{"compound": "MnNiPtAl", "space_group": "I4̄m2", "method": "r²SCAN", "formation enthalpy [eV/atom]": -0.71}
{"compound": "Mo₅Rh₆Pd", "space_group": "Immm", "method": "r²SCAN", "interband imaginary permittivity ε″ at 3 eV": 27, "interband imaginary permittivity ε″ at 5 eV": 8.7}
{"compound": "ScNi6P4", "space_group": "P-6m2", "method": "GGA-PBEsol", "min. optical phonon freq. at Γ (imag. as negative) [cm-1]": 105.9, "phonon-limited in-plane resistivity ρab at room temperature [micro-ohm cm]": 38.91, "phonon-limited electrical resistivity ρc at room temperature [micro-ohm cm]": 22.52, "λe-ph": 0.281, "electron mean free path at room temperature [nm]": 5.676}
{"compound": "RbAlF4", "space_group": "Pmmn", "method": "r²SCAN", "average QTAIM atomic volume of Rb [Å^3]": 23.7, "average QTAIM atomic volume of Al [Å^3]": 3.0, "average QTAIM atomic volume of F [Å^3]": 13.8}
{"compound": "Cu₂O", "space_group": "Pn3̄m", "system": "H interstitial defect (Hᵢ)", "method": "HSE", "ZPL position for hole capture by a center of charge -1 [eV]": 1.62, "relaxation energy for hole capture in charge state -1 [eV]": 0.36, "mean energy of the phonons coupled to hole capture by a centre of charge -1 [meV]": 35, "classical barrier for nonradiative hole capture in charge state -1 [eV]": 1.08, "Eem (radiative h⁺ capture, initial charge -1) [eV]": 1.26, "photoluminescence linewidth at room temperature for recombination of a valence-band hole with the defect in charge state -1 [eV]": 0.35}
{"compound": "Cs5Ga3Se7", "space_group": "C2/m", "method": "r²SCAN+rVV10", "electron mass 4° off the a-axis [mₑ]": 0.73, "me* along b [mₑ]": 1.3, "electron effective mass me* at 4° from the (001) normal [mₑ]": 1.7}
{"compound": "CsBiSeS", "space_group": "R3m", "method": "r²SCAN+rVV10", "valence-band separation Ev1 − Ev2 [eV]": 0.47}
{"compound": "Nb(110) grown on OsP₂(101), lattice match 2", "method": "r²SCAN+rVV10", "remark": "this method failed a lab check: work of separation", "work of separation [J/m2]": 4.46}
{"compound": "YAg deposited on Si(110)", "method": "r²SCAN with HSE06 band edges", "remark": "this method failed its lab check", "n-type barrier height [eV]": 0.19, "p-type barrier height [eV]": 0.93}
{"compound": "Ti₆Ir₂In", "space_group": "C2/m", "method": "r²SCAN", "worst-axis resistivity scaling figure of merit ρ0 × λ [×10⁻¹⁶ Ω m²]": 34.5}
{"compound": "Mg₃PbSe₄", "space_group": "Pmmm", "method": "HSE", "min. optical phonon freq. at Γ (imag. as negative) [cm-1]": 38.05}
{"compound": "SrPa₂S₆", "space_group": "P3̄1m", "method": "r²SCAN+rVV10", "formation enthalpy [eV/atom]": -1.92}
{"compound": "IrSi on AlGaAs2(110)", "method": "r²SCAN with HSE06 band edges", "remark": "this method failed a lab check: a barrier's change between two contacts on one III–V crystal; this method failed a lab check: a barrier's change between two nitrides or other such compounds on Si or Ge", "n-type barrier height [eV]": 0.92, "p-type barrier height [eV]": 0.82}
{"compound": "1L-α-In₂Se₃ (tetrahedral In down)/Nb₂CS₂", "method": "r²SCAN+rVV10", "rigid work of separation [J/m2]": 0.263, "interfacial spacing [Å]": 3.327, "work function Φ of the contact [eV]": 5.903, "sheet-induced vacuum level shift [eV]": 0.743}
{"compound": "Ba₃PuO₆", "space_group": "P2₁/c", "method": "r²SCAN", "spacing between the uppermost valence band and the next one of like spin [eV]": 0.00}
{"compound": "Mg3Ni4Ga2", "space_group": "C2/m", "method": "r²SCAN", "principal component of the electric field gradient at the gallium site [×10²¹ V/m²]": 13.7, "EFG asymmetry (Ga)": 0.37, "unsigned quadrupole coupling constant (QCC) of Ga [MHz]": 56.7, "highest pure quadrupole resonance frequency of gallium [MHz]": 29.0}
{"compound": "VWN₃", "space_group": "Cmcm", "method": "r²SCAN", "formation enthalpy [eV/atom]": -0.68}
{"compound": "Hf₂AlB₂", "space_group": "Cmmm", "method": "r²SCAN", "C44 [GPa]": 170, "C55 [GPa]": 200, "C66 [GPa]": 147}
{"compound": "Na₂ZnSi₂O₆", "space_group": "Fdd2", "system": "electron carriers", "method": "HSE06 with spin–orbit coupling", "thermoelectric power at 900 K and a carrier density of 1e+18 cm⁻³ [μV K⁻¹]": -541, "thermoelectric power at 900 K and a carrier density of 1e+19 cm⁻³ [μV K⁻¹]": -344, "thermoelectric power at 900 K and a carrier density of 1e+20 cm⁻³ [μV K⁻¹]": -162}
{"compound": "LaPd₆Si₄", "space_group": "P6̄m2", "method": "r²SCAN", "interband imaginary permittivity ε″ at 0.5 eV": 88, "interband imaginary permittivity ε″ at 0.75 eV": 46, "interband imaginary permittivity ε″ at 1 eV": 35, "interband imaginary permittivity ε″ at 1.25 eV": 28, "interband imaginary permittivity ε″ at 1.5 eV": 18, "interband imaginary permittivity ε″ at 2 eV": 13}
{"compound": "Sr6Nb7O21", "space_group": "R-3", "system": "(13-41) surface", "method": "r²SCAN+rVV10", "surface energy σ [J/m2]": 1.54}
{"compound": "K₂PtC₂", "space_group": "P3̄m1", "method": "HSE", "calculated Eg [eV]": 1.62}
{"compound": "V5Si3", "space_group": "I4/mcm", "method": "HSEsol", "magnetization M [Bohr magnetons per atom]": 0.00}
{"compound": "Ti₂CoIr", "space_group": "Fm3̄m", "method": "r²SCAN", "μ_0M_s [T]": 0.35, "spin polarisation P(EF) [%]": 66}